R-3 MgPSe3(0001) on P63/mmc Sc2O2S(0001) | r2SCAN+rVV10 with HSE06 band edges | valence-band offset (film minus the substrate) -1.07 eV | conduction-band offset (film minus the substrate) -1.31 eV